Crystal, Theory, Interface energy [J/m²]
YCu5 on diamond(111), DFT (r2SCAN), 2.89
film of Ru₂Si on BeTe(110), DFT (r2SCAN), 0.88
film of Nb₆C₅ on AlGaSb₂(001), DFT (r2SCAN), 1.33
film of CoGa₃ on SiGe(100), DFT (r2SCAN), 0.80
film of Ni₃Ga on 6H-SiC(0001̄), DFT (r2SCAN), 1.13
film of HfSi on Si(110), DFT (r2SCAN), 1.43
NbCr2 on 6H-SiC(0001), DFT (r2SCAN), 1.66
film of NbC on N-terminated diamond(110), DFT (r2SCAN), 6.56
film of AuAl₂ on CdTe(001), DFT (r2SCAN), 1.00